Simulation summary

crystal; symmetry; method; result
Lu₂LiRbO₄; R3m, #160; r2SCANh; "unit-cell volume (hexagonal axes) 343.7 Å³; number of formula units Z 3"
PtIr; R3̄m, #166; LAK; unit-cell volume (hexagonal axes, 6 atoms) 91.66 Å³
GaAg₂BTeSe₃; P1, #1; PBEsol+D3; "unit-cell volume 176.9 Å³; number of atoms in the cell 8"
beta-TeO₂; -; r2SCAN+D3(BJ); "unit-cell volume 364.6 Å³; number of atoms in the cell 24"
YAgO₂; P6₃/mmc, #194; SevenNet-0 (machine-learned potential); "unit-cell volume 118.7 Å³; number of atoms in the cell 8"
Ga₂InYN₄; Pmmm, #47; GGA-PBEsol; unit-cell volume (Z = 1) 94.16 Å³
Ga₅BaSi₃; P1, #1; r²SCAN; "unit-cell volume 1547 Å³; number of atoms in the cell 72"
FrPdH; Cmcm; r2SCAN+rVV10; "unit-cell volume 318.1 Å³; number of formula units Z 4; volume per atom 26.51 Å³"
GaNi₉As₂; P4/mmm, #123; r²SCAN; "unit-cell volume 133.3 Å³; number of atoms in the cell 12; volume per atom 11.11 Å³"
InGeSe; R-3m; optB86b-vdW; unit-cell volume (hexagonal axes, Z = 6) 499.3 Å³
Mg₂GeTiO₆; Cc, #9; GGA-PBE; unit-cell volume (Z = 4) 499.7 Å³
2H-Si; -; rev-vdW-DF2; "unit-cell volume (4 atoms) 81.26 Å³; volume per atom 20.32 Å³"
ZrHf₃Se₈; P1, #1; WC; unit-cell volume (12 atoms) 266.8 Å³
CuRbS₂; Cmcm, #63; GGA-PBEsol; "unit-cell volume 498.7 Å³; number of atoms in the cell 16; volume per atom 31.17 Å³"
Ag₃SbS₄; R3c, #161; r²SCAN; unit-cell volume (hexagonal axes, Z = 6) 1055 Å³
GaIn₂As₃; F222, #22; PET-MAD-S 1.6 (machine-learned potential); "unit-cell volume (Z = 4) 636.1 Å³; volume per atom 26.50 Å³"
V₂ZrHfC₂N₂; C2/m, #12; SevenNet-0 (machine-learned potential); "unit-cell volume 347.4 Å³; number of formula units Z 4"
CdS; P3m1; PET-OMat-S (machine-learned potential); "unit-cell volume 523.0 Å³; number of formula units Z 10"
Rh₃GaFeCu₃O₉; P3m1, #156; r2SCAN+U; unit-cell volume (Z = 1) 194.3 Å³
Pb2IrRhN2; Pmmm; GGA-PBEsol; unit-cell volume (6 atoms) 109.9 Å³
Zn₃Pb₃Te₅Se; Cm, #8; rVV10; "unit-cell volume 826.7 Å³; number of atoms in the cell 24"
InWBa₃P₄; P2₁/c, #14; r²SCAN; "unit-cell volume 2207 Å³; number of atoms in the cell 72; volume per atom 30.65 Å³"
CoY; Pm3̄m, #221; r²SCAN; "unit-cell volume (2 atoms) 38.98 Å³; volume per atom 19.49 Å³"
Sr4Sb2Se; I4/mmm; vdW-DF2; "unit-cell volume 583.0 Å³; number of atoms in the cell 14"
PaAgKSe₃; Cmcm, #63; r2SCAN+rVV10; unit-cell volume (Z = 4) 661.7 Å³
BiLuO₄; P2₁/c, #14; SevenNet-0 (machine-learned potential); "unit-cell volume 333.0 Å³; number of formula units Z 4; volume per atom 13.88 Å³"
Ni₂Co₃Fe₅; C2/m, #12; r²SCAN; "unit-cell volume 228.3 Å³; number of atoms in the cell 20; volume per atom 11.41 Å³"
BiPOS₂; P4/nmm, #129; DFT-LDA; unit-cell volume (10 atoms) 175.0 Å³
V₂O₅H₃; Cm, #8; r2SCAN+U+rVV10; "unit-cell volume 170.4 Å³; number of atoms in the cell 20"
cubic ZnSe; -; rev-vdW-DF2; "unit-cell volume 188.3 Å³; number of formula units Z 4; volume per atom 23.53 Å³"
Mn₁₂Sc; I4̄m2, #119; r²SCAN; "unit-cell volume 399.6 Å³; number of formula units Z 2"
Ni₂Zr₂Y; I4/mmm, #139; r²SCAN; "unit-cell volume 199.9 Å³; number of atoms in the cell 10"